When pyrochlore La2Ti2O7 [Fd-3m, no. 227] (ion: O, by: vacancy, directions: 3) is calculated with a learned potential (on structures that it relaxed and DFT didn't), the O vacancy migration barrier for 3D diffusion (machine-learning potential) is 0.44 eV.